Compound, Space group, Method, Result
C6H2Cl2Te4, "P21/c, #14", rVV10, volume of the conventional unit cell 556.2 Å³; number of formula units Z 2
ordered Sr0.2Ca0.8O, "I4/m, #87", DFT-HSE06, volume of the conventional unit cell 289.8 Å³; number of atoms in the cell 20
Li3BiMg2O6, "Fddd, #70", r²SCAN+rVV10, volume of the conventional unit cell 939.8 Å³; number of atoms in the cell 96
Ni5SiS2, "I4/mmm, #139", rev-vdW-DF2, volume of the conventional unit cell 210.6 Å³; number of atoms in the cell 16; volume per atom 13.16 Å³
Ba2CuO2I, R-3m, r²SCAN+rVV10, "volume of the conventional unit cell (hexagonal axes, Z = 3) 492.1 Å³; volume per atom 27.34 Å³"
Y4GaScN6, "C2/m, #12", DFT-HSE06, volume of the conventional unit cell 318.3 Å³; number of formula units Z 2
LuIn7Al24P32, "P-43m, #215", r²SCANh, volume of the conventional unit cell 1390 Å³; number of formula units Z 1
NbCo2As3, "R-3m, #166", r²SCAN+rVV10, "volume of the conventional unit cell (hexagonal axes, 18 atoms) 270.9 Å³"
Nb2Mo3, "P4/mmm, #123", DFT-r2SCAN, volume of the conventional unit cell 164.7 Å³; number of formula units Z 2; volume per atom 16.47 Å³
rutile niobium dioxide, -, PET-OMat-S (machine-learned potential), volume of the conventional unit cell 73.70 Å³; number of formula units Z 2
NpTe, Fm-3m, DFT (LDA), volume of the conventional unit cell (8 atoms) 220.6 Å³
TiRhAl2, "P-6m2, #187", DFT-PBEsol, volume of the conventional unit cell (4 atoms) 60.17 Å³
Ca2SnSe3, "P-3m1, #164", DFT-r2SCAN, volume of the conventional unit cell (6 atoms) 161.4 Å³
Cu2Fe2Nb2O9, "P-3c1, #165", PBE+U, volume of the conventional unit cell 342.0 Å³; number of formula units Z 2; volume per atom 11.40 Å³
ordered Ge0.75Si0.25, "R3m, #160", DFT (LDA), volume of the conventional unit cell (hexagonal axes) 254.3 Å³; number of atoms in the cell 12
CeTiGe2, "Cmcm, #63", DFT-r2SCAN, volume of the conventional unit cell (Z = 4) 350.6 Å³
C15H12N4, P-1, r²SCAN+rVV10, volume of the conventional unit cell (Z = 2) 593.3 Å³; volume per atom 9.570 Å³
C7H6FN3O4S2, "P1, #1", r²SCAN+D3(BJ), volume of the conventional unit cell 251.6 Å³; number of atoms in the cell 23
Cu4Ag, "C2/m, #12", BEEF-vdW, volume of the conventional unit cell 136.4 Å³; number of formula units Z 2
calcium bismuth tantalate, "I4/mmm, #139", DFT-r2SCAN, volume of the conventional unit cell 372.9 Å³; number of formula units Z 2
GeSiS4, P21/c, r²SCAN+rVV10, volume of the conventional unit cell 580.8 Å³; number of formula units Z 4; volume per atom 24.20 Å³
B2PSb, P-4m2, rSCAN, volume of the conventional unit cell (Z = 1) 58.25 Å³; volume per atom 14.56 Å³
SrGeTeO6, "P312, #149", DFT-r2SCAN, volume of the conventional unit cell (9 atoms) 121.5 Å³
BaCaTi2O6, Amm2, SevenNet-0 (machine-learned potential), volume of the conventional unit cell (20 atoms) 254.7 Å³; volume per atom 12.73 Å³